First-principles data

HSE06 gives RbOsBr6 in R-3m (at 1 GPa) (remark: doubtful: two programs disagree under PBEsol) a magnetic moment per atom of 0.38 Bohr magnetons per atom.
r2SCAN gives Y2Ru3Cu intermetallic in R-3m a magnetic moment per atom of 0.00 Bohr magnetons per atom.